Calculated properties

Calculations on p-type conduction in Cu2MgSiS4 (space group #121) with HSE06+SOC yield a Seebeck coefficient at 600 K (doping 1e+18 per cm³) of 714 μV/K, a Seebeck coefficient at 600 K (doping 1e+19 per cm³) of 516 μV/K, a Seebeck coefficient at 600 K (doping 1e+20 per cm³) of 325 μV/K and a Seebeck coefficient at 600 K (doping 1e+21 per cm³) of 169 μV/K.
With r2SCAN, we obtain for Ti2Nb4C3As3 (space group #15) a field gradient Vzz (Ti) of -0.21 ×10²¹ V/m², a field gradient's asymmetry (Ti) of 0.15, a quadrupole coupling size (Ti) of 1.26 MHz and a highest NQR line (Ti) of 0.269 MHz.
With HSE06, we obtain for a pair made of substitutional Cl on the O site and substitutional Na on the Cu site in cuprite cuprous oxide (remark: shallow levels aren't counted) a highest stable charge of 1 e.
With r2SCAN, we obtain for YPd2Au6 (space group C2/m) an electrons per atom (filled shells, Y 4d) of 2.1, a band centre from the Fermi level (filled shells, Y 4d) of -3.51 eV, an electrons per atom (filled shells, Pd 4d) of 9.4, a band centre from the Fermi level (filled shells, Pd 4d) of -2.56 eV, an electrons per atom (filled shells, Au 5d) of 9.7 and a band centre from the Fermi level (filled shells, Au 5d) of -4.48 eV.